r²SCAN gives trigonal Ti$_{6}$O (space group P-31m) an average second-order on-site IFC of Ti atoms of 152 N/m and an average second-order on-site IFC of O atoms of 198 N/m.